Calculated properties

At the r2SCAN+rVV10 level, La6P3TeS2 (space group C2/m) shows an energy above hull (E_hull) of 29 meV/atom, a cohesive energy (E_coh) of 5.80 eV per atom, a total DOS at the Fermi energy of 0.39 per eV per atom, an unrenormalised electronic heat capacity coefficient of 10.9 mJ/(mol K²), a density ρ of 5.55 g/cc and a ΔHf (incl. SOC) of -2.075 eV per atom.
At the PBEsol+DMFT at 600 K with a fixed double counting, paramagnetic level, rock-salt TiC shows a band gap of the paramagnetic state from DMFT of 0.0 eV, a ratio of the DMFT effective mass to the band mass of 1.05, a DMFT-calculated electronic heat capacity coefficient per f.u. of 0.7 mJ/(mol K²), a largest unscreened (instantaneous) local moment along one axis within DMFT of 1.49 μB and a DMFT long-time local moment along one axis in the paramagnetic state, maximum over sites of 0.04 μB. Experiment gives it a Sommerfeld coefficient of 0.51 mJ/(mol K²) (B1 (NaCl type)).
According to r2SCAN meta-GGA, Sr2Pd3InGe4 (space group P-4m2) has an energy above hull (E_hull) of 34 meV/atom, a cohesive energy (E_coh) of 4.02 eV per atom, a total DOS at the Fermi energy of 0.43 per eV per atom, an unrenormalised electronic heat capacity coefficient of 10.2 mJ/(mol K²) and a density ρ of 7.22 g/cc.
According to PBEsol+DMFT, MoSn3S5Se3 (space group Cm) has a Sommerfeld coefficient γ of 28.34 mJ/(mol K²).
According to r2SCAN+U, MnGe2F6 (space group P2_1/c) has a constant-volume heat capacity at 50 K of 61.2 J/(mol K), a constant-volume heat capacity at 100 K of 113.4 J/(mol K), a constant-volume heat capacity at 200 K of 171.9 J/(mol K), a constant-volume heat capacity at 298 K of 195.3 J/(mol K), a constant-volume heat capacity at 600 K of 216.0 J/(mol K) and a constant-volume heat capacity at 1000 K of 221.4 J/(mol K).
According to PBEsol+DMFT, the (110) face of ScNbCo2 (space group P4/mmm) (slab thickness = 6.4 Å) has a Sommerfeld coefficient γ of 11.560 mJ/(mol K²).
According to r2SCAN+rVV10, Mn2TeSe3 (space group Pm) has an energy above hull (E_hull) of 42 meV/atom, a cohesive energy (E_coh) of 3.53 eV per atom, a total DOS at the Fermi energy of 0.34 per eV per atom, an unrenormalised electronic heat capacity coefficient of 4.80 mJ/(mol K²), a density ρ of 5.92 g/cc and a ΔHf (incl. SOC) of -0.613 eV per atom.
At the r2SCAN meta-GGA level, Ba3HfIr2O9 (space group P6_3/mmc) shows an energy above hull (E_hull) of 0.0 meV/atom, a cohesive energy (E_coh) of 5.94 eV per atom, a total DOS at the Fermi energy of 0.05 per eV per atom, an unrenormalised electronic heat capacity coefficient of 1.8 mJ/(mol K²), a density ρ of 8.94 g/cc and a ΔHf (incl. SOC) of -2.474 eV per atom.
According to r2SCAN meta-GGA, Y2Pd3AuGe4 (space group P-4m2) has an energy above hull (E_hull) of 45 meV/atom, a cohesive energy (E_coh) of 4.68 eV per atom, a total DOS at the Fermi energy of 0.37 per eV per atom, an unrenormalised electronic heat capacity coefficient of 8.7 mJ/(mol K²), a density ρ of 8.76 g/cc and a ΔHf (incl. SOC) of -0.737 eV per atom.
At the PET-OMAD-S (machine-learned potential) level, SrCaNBr (space group P2/m) shows a mean coefficient of linear thermal expansion at T = 300 K of 18.12 ppm/K, a macroscopic Grüneisen parameter at 300 K of 1.600, a molar heat capacity at constant pressure and 300 K of 94.60 J/(mol K) and an entropy S at T = 298.15 K of 132.64 J/(mol K).
At the r2SCAN meta-GGA level, Ca3ScHf2P6 (space group C2/m) shows an energy above hull (E_hull) of 34 meV/atom, a cohesive energy (E_coh) of 5.04 eV per atom, a total DOS at the Fermi energy of 0.21 per eV per atom, an unrenormalised electronic heat capacity coefficient of 6.0 mJ/(mol K²), a density ρ of 4.64 g/cc and a ΔHf (incl. SOC) of -1.431 eV per atom.
According to r2SCAN meta-GGA, AgSeS (space group P2/m) has an energy above hull (E_hull) of 43 meV/atom, a cohesive energy (E_coh) of 2.83 eV per atom, a total DOS at the Fermi energy of 0.46 per eV per atom, an unrenormalised electronic heat capacity coefficient of 3.30 mJ/(mol K²) and a density ρ of 5.24 g/cc.